crystal	space group	case	theory	remark	result
Sn3GeTe4	R3m	-	r2SCAN+rVV10 shifted to the HSE06 gap	-	calculated E_onset − E_g 0.20 eV; photon energy at which the direct absorption coefficient reaches 10 μm⁻¹ 0.95 eV; direct-transition absorption coefficient α(589 nm) 130 per μm; maximum theoretical PV efficiency for a 0.5-micrometer-thick absorber (direct absorption only) 6.2 %
CuGa5	I4/mcm	-	r2SCAN	-	reflectivity for light of wavelength 450 nm 84 %; reflectivity for light of wavelength 550 nm 84 %; reflectivity for light of wavelength 633 nm 83 %; reflectivity for light of wavelength 650 nm 83 %
Mo2Re2N	R-3m	-	Meep, on r2SCAN	-	wire-grid PER at 365 nm 48.5 dB; TM transmittance of the wire-grid polarizer at 365 nm 59 %
Y3ScSn2C	Immm	-	r2SCAN	-	position of the reflectivity dip 410 nm; R at the reflectance dip 35 %
PtAg3	Pm-3m	-	r2SCAN	-	mass density 12.94 g/cm3; E_coh per atom 3.58 eV per atom; density of states at the Fermi level 0.30 per eV per atom
ordered Mg0.5Hg0.25Cd0.25Se	I-42m	Li_Cd center	r2SCAN+rVV10 with HSE06 band edges	-	(+/0) defect level above the top of the valence band 0.31 eV; (+/0) defect level below the bottom of the conduction band 1.67 eV; (0/-) defect level above the top of the valence band 0.40 eV; (0/-) defect level below the bottom of the conduction band 1.58 eV
Ba3SrO4	Pm-3m	-	HSE06	-	calculated minimum direct band gap 3.46 eV; bandgap calculated with spin–orbit coupling (SOC) 3.36 eV
GeSiTe3	P-31m	-	r2SCAN+rVV10	-	ε_2 at 0.5 eV excluding the intraband (Drude) term 13; ε_2 at 0.75 eV excluding the intraband (Drude) term 11; ε_2 at 1 eV excluding the intraband (Drude) term 7.7; ε_2 at 1.25 eV excluding the intraband (Drude) term 8.3; ε_2 at 1.5 eV excluding the intraband (Drude) term 6.9; ε_2 at 2 eV excluding the intraband (Drude) term 7.7
Sc5CuZn4	P4/mmm	-	r2SCAN	-	CIELAB lightness L* 74; a* 1; b* coordinate in CIELAB colour space 2; chroma in the CIE L*a*b* colour space 2
ordered Mg0.75Zn0.25O	Cm	Li_Zn center	DD-RSH-CAM	further charges may be stable	(0/-) defect level above the top of the valence band 2.60 eV; (0/-) defect level below the bottom of the conduction band 3.80 eV
Ca3Ga2As4	Pnnm	-	r2SCAN + spin-orbit coupling	The undoped crystal's own electrons and holes change the coefficient by 10 μV/K or more up to 10¹⁸ per cm³ at 600 K and up to 10¹⁹ at 900 K, and the second set's often at heavier doping and lower temperature too. Those values, of which some even have their sign reversed, hang on the gap, and on giving electrons and holes the same relaxation time. r2SCAN usually makes a gap too narrow. HSE06 gives these bands a gap of 0.77 eV	equilibrium electron-hole pair density of the undoped crystal at 300 K 1.1e+14 per cm³; equilibrium electron-hole pair density of the undoped crystal at 600 K 9.5e+16 per cm³; equilibrium electron-hole pair density of the undoped crystal at 900 K 1.5e+18 per cm³
Eu2RuH6	Fm-3m	-	r2SCAN	-	DOS effective mass m_d* of the conduction band 1.4 m₀; effective density of states at the conduction band edge at 300 K 4.3e+19 per cm³; CB1–CB2 separation within the CBM spin channel 0.44 eV; energy separation to the opposite-spin conduction band minimum 0.11 eV; effective hole mass for density of states calculations 44 m₀; effective density of states in the valence band at 300 K 7.3e+21 per cm³